{"compound": "RbLi3Te2", "space_group": "C2/m, #12", "method": "r²SCAN+rVV10", "calculated minimum direct band gap with spin-orbit coupling [eV]": 2.87}
{"compound": "KTiIO6", "space_group": "P312, #149", "method": "r2SCAN", "calculated minimum direct band gap with spin-orbit coupling [eV]": 2.77}
{"compound": "Tl2BaPbCl6", "space_group": "P21/c, #14", "method": "r²SCAN+rVV10", "calculated minimum direct band gap with spin-orbit coupling [eV]": 3.76}
{"compound": "InIrSe3", "space_group": "R-3, #148", "method": "r²SCAN+rVV10", "calculated minimum direct band gap with spin-orbit coupling [eV]": 0.73}